{"formula": "Cu(111) on SrO(110) (rock salt structure)", "xc": "r2SCAN+rVV10", "remark": "this method failed a lab check: a work of adhesion's change between two substrates", "separation work [J/m^2]": 1.21, "metal–substrate work of adhesion W_a (not exceeding 2σ_metal) [J/m^2]": 1.21, "contact angle θ [deg]": 110}
{"formula": "anti-ThCr2Si2-type Gd2BiO2(103)/tetragonal Y2BiO2(103) stack", "xc": "r2SCAN+rVV10", "ideal work of separation (W_sep) [J/m^2]": 2.00, "closest atomic contact across the interface [Å]": 2.21, "work function of Gd2BiO2 minus that of Y2BiO2 [eV]": 0.168}
{"formula": "cubic KCl(100)/tetragonal AlGaAs2(100) [zincblende (110)] stack", "xc": "r2SCAN+rVV10", "ideal work of separation (W_sep) [J/m^2]": 0.271, "closest atomic contact across the interface [Å]": 2.27, "interfacial dipole [eV]": -1.08}
{"formula": "cubic ZrIr3(111)/hexagonal TaB2(0001) stack", "xc": "r2SCAN+rVV10", "ideal work of separation (W_sep) [J/m^2]": 5.81, "closest atomic contact across the interface [Å]": 2.56, "work function of ZrIr3 minus that of TaB2 [eV]": -0.14}
{"formula": "rhombohedral BiAlO3(11-20)/tetragonal CuGaSe2(110) stack", "xc": "r2SCAN+rVV10", "ideal work of separation (W_sep) [J/m^2]": 1.06, "closest atomic contact across the interface [Å]": 1.88, "interfacial dipole [eV]": -0.673}
{"formula": "cubic Cu3TaSe4(110)/tetragonal CuGaS2(101) stack", "xc": "r2SCAN+rVV10", "ideal work of separation (W_sep) [J/m^2]": 0.696, "closest atomic contact across the interface [Å]": 2.13, "interfacial dipole [eV]": -0.784}
{"formula": "orthorhombic MoP2(010)/orthorhombic CrB(111) stack", "xc": "r2SCAN+rVV10", "ideal work of separation (W_sep) [J/m^2]": 2.27, "closest atomic contact across the interface [Å]": 1.93, "work function of MoP2 minus that of CrB [eV]": -0.227}
{"formula": "Fd-3m CoCr2O4(111) on P63/mmc MoTe2(0001)", "xc": "r2SCAN+rVV10", "ideal work of separation (W_sep) [J/m^2]": 0.370, "closest atomic contact across the interface [Å]": 2.72, "interfacial dipole [eV]": 0.525}
{"formula": "CuPd(110) on a B-terminated W2B(001) substrate", "xc": "r2SCAN+rVV10", "separation work [J/m^2]": 3.76, "metal–substrate work of adhesion W_a (not exceeding 2σ_metal) [J/m^2]": 3.76, "contact angle θ [deg]": 22, "interfacial separation [Å]": 1.59}
{"formula": "Pmc21 AlGaN2(100) [wurtzite (11-20)] on R-3c Ga2O3(01-12)", "xc": "r2SCAN+rVV10", "ideal work of separation (W_sep) [J/m^2]": 3.63, "closest atomic contact across the interface [Å]": 1.81, "interfacial dipole [eV]": -0.19}
{"formula": "cubic NaCl(110)/rhombohedral Y6WO12(11-20) stack", "xc": "r2SCAN+rVV10", "ideal work of separation (W_sep) [J/m^2]": 0.701, "closest atomic contact across the interface [Å]": 2.29, "interfacial dipole [eV]": 1.47}
{"formula": "cubic Cs2SnCl6(100)/orthorhombic BiVO4(010) stack", "xc": "r2SCAN+rVV10", "ideal work of separation (W_sep) [J/m^2]": 0.214, "closest atomic contact across the interface [Å]": 3.07, "interfacial dipole [eV]": -0.693}
{"formula": "cubic LaCd(110)/cubic CdTe(110) stack", "xc": "r2SCAN+rVV10", "remark": "this method failed a lab check: work of separation", "ideal work of separation (W_sep) [J/m^2]": 1.25}
{"formula": "TiO2(110) (P42/mnm)/cubic CdS(110) stack", "xc": "r2SCAN+rVV10", "ideal work of separation (W_sep) [J/m^2]": 0.291, "closest atomic contact across the interface [Å]": 2.48, "interfacial dipole [eV]": -0.605}
{"formula": "monoclinic Y2Si2O7(110)/rhombohedral RbHoS2(11-20) stack, fit 2", "xc": "r2SCAN+rVV10", "ideal work of separation (W_sep) [J/m^2]": 0.876, "closest atomic contact across the interface [Å]": 2.27, "interfacial dipole [eV]": 0.648}
{"formula": "fcc Pt(111)/trigonal SiTe2(0001) stack", "xc": "r2SCAN+rVV10", "ideal work of separation (W_sep) [J/m^2]": 1.99, "closest atomic contact across the interface [Å]": 2.52, "work function of Pt minus that of SiTe2 [eV]": 0.81}
{"formula": "hexagonal Ta2GaC(0001)/tetragonal Ba2OTe(001) stack", "xc": "r2SCAN+rVV10", "remark": "this method failed a lab check: work of separation", "ideal work of separation (W_sep) [J/m^2]": 1.02}
{"formula": "K(110) on a LaOCl(001) substrate", "xc": "r2SCAN+rVV10", "remark": "this method failed a lab check: a work of adhesion's change between two substrates", "separation work [J/m^2]": 0.23, "metal–substrate work of adhesion W_a (not exceeding 2σ_metal) [J/m^2]": 0.23, "contact angle θ [deg]": 43}
{"formula": "F-43m SiC(110) on P21/m ZrS3(001)", "xc": "r2SCAN+rVV10", "ideal work of separation (W_sep) [J/m^2]": 0.974, "closest atomic contact across the interface [Å]": 1.84, "interfacial dipole [eV]": -0.268}
{"formula": "Cmcm V2B3(010) on P42/nmc HfO2(100)", "xc": "r2SCAN+rVV10", "remark": "this method failed a lab check: work of separation", "ideal work of separation (W_sep) [J/m^2]": 2.50}
{"formula": "Fe(110) on a Ta-terminated tungsten carbide-structured TaN(0001) substrate", "xc": "r2SCAN+rVV10", "separation work [J/m^2]": 5.42, "metal–substrate work of adhesion W_a (not exceeding 2σ_metal) [J/m^2]": 5.42, "contact angle θ [deg]": 25, "interfacial separation [Å]": 2.27}
{"formula": "Fm-3m Pb(100) on Pm-3m MgPd(100)", "xc": "r2SCAN+rVV10", "ideal work of separation (W_sep) [J/m^2]": 2.46, "closest atomic contact across the interface [Å]": 2.74, "work function of Pb minus that of MgPd [eV]": -0.789}
{"formula": "MAX-phase Ti2AlN(0001)/cubic Cu3Au(111) stack", "xc": "r2SCAN+rVV10", "ideal work of separation (W_sep) [J/m^2]": 4.18, "closest atomic contact across the interface [Å]": 2.51, "work function of Ti2AlN minus that of Cu3Au [eV]": -0.0914}
{"formula": "P42/mnm Bi2MgO6(110) on Pm-3m BaSnO3(110)", "xc": "r2SCAN+rVV10", "ideal work of separation (W_sep) [J/m^2]": 1.85, "closest atomic contact across the interface [Å]": 2.00, "interfacial dipole [eV]": 0.777}
{"formula": "rhombohedral PdCoO2(01-15)/orthorhombic BaPd(010) stack", "xc": "r2SCAN+rVV10", "ideal work of separation (W_sep) [J/m^2]": 2.23, "closest atomic contact across the interface [Å]": 2.43, "work function of PdCoO2 minus that of BaPd [eV]": 2.18}
{"formula": "cubic KMgF3(100)/tetragonal AlInP2(001) [zincblende (100)] stack", "xc": "r2SCAN+rVV10", "ideal work of separation (W_sep) [J/m^2]": 0.71, "closest atomic contact across the interface [Å]": 2.24, "interfacial dipole [eV]": -0.02}
{"formula": "trigonal SrSb2O6(10-11)/tetragonal MgF2(101) stack, fit 2", "xc": "r2SCAN+rVV10", "ideal work of separation (W_sep) [J/m^2]": 0.851, "closest atomic contact across the interface [Å]": 2.02, "interfacial dipole [eV]": -0.180}
{"formula": "AlB2-type YSi2(10-10)/cubic CaS(100) stack", "xc": "r2SCAN+rVV10", "remark": "this method failed a lab check: work of separation", "ideal work of separation (W_sep) [J/m^2]": 0.545}
{"formula": "L10 MnPt(001)/cubic Mg3NF3(100) stack", "xc": "r2SCAN+rVV10", "remark": "this method failed a lab check: work of separation", "ideal work of separation (W_sep) [J/m^2]": 1.77}
{"formula": "scheelite-type SrZnF4(101)/trigonal MgAl2C2(10-11) stack", "xc": "r2SCAN+rVV10", "ideal work of separation (W_sep) [J/m^2]": 1.76, "closest atomic contact across the interface [Å]": 1.78, "interfacial dipole [eV]": 0.509}
{"formula": "P-6m2 NbN(10-12) on I-4 Ni3P(110)", "xc": "r2SCAN+rVV10", "ideal work of separation (W_sep) [J/m^2]": 3.72, "closest atomic contact across the interface [Å]": 2.14, "work function of NbN minus that of Ni3P [eV]": -0.848}
{"formula": "orthorhombic PdF4(110)/monoclinic V2O5(001) stack", "xc": "r2SCAN+rVV10", "ideal work of separation (W_sep) [J/m^2]": 0.14, "closest atomic contact across the interface [Å]": 2.38, "interfacial dipole [eV]": 0.27}